{"compound": "tetragonal MgSnSb2", "space_group": "No. 122", "method": "r2SCAN+rVV10", "Sn 5s PDOS per atom integrated over occupied states": 1.4, "tin 5s band centre (filled states only, valence band top at zero) [eV]": -7.79, "Sn 5p PDOS per atom integrated over occupied states": 2.4, "Sb 5s PDOS per atom integrated over occupied states": 1.7, "antimony 5s band centre (filled states only, valence band top at zero) [eV]": -9.01, "Sb 5p PDOS per atom integrated over occupied states": 4.0}
{"compound": "tetragonal CaTbMo2O8", "space_group": "No. 82", "method": "r2SCAN+U", "remark": "4f levels left out", "theoretical energy gap [eV]": 1.23}
{"compound": "hexagonal ScCo6Ge4Si2", "space_group": "No. 191", "method": "PET-OMat-S (machine-learned potential)", "incompressibility [GPa]": 169}
{"compound": "rhombohedral Al4P2AsSb", "space_group": "No. 160", "system": "+1.5% biaxial strain in the (0001) plane", "method": "r2SCAN+D3(BJ)", "strain energy [meV atom⁻¹]": 5.338, "⟨σ∥⟩ (tension positive) [GPa]": 2.454}
{"compound": "rhombohedral NaLiMn2F6", "space_group": "No. 146", "method": "r2SCAN+U", "net magnetic moment μ [μB/atom]": 0.00}
{"compound": "tetragonal BaAu4ZnIn", "space_group": "No. 119", "method": "GAM", "atomic volume [Å³/atom]": 23.5}
{"compound": "triclinic TeSe2", "space_group": "No. 1", "method": "r2SCAN+rVV10", "theoretical energy gap [eV]": 1.09}
{"compound": "hexagonal NiGa2Al6", "space_group": "No. 189", "method": "r2SCAN", "mean Bader atomic volume of nickel [Å3]": 29.0, "mean Bader atomic volume of gallium [Å3]": 25.7, "mean Bader atomic volume of aluminum [Å3]": 10.3}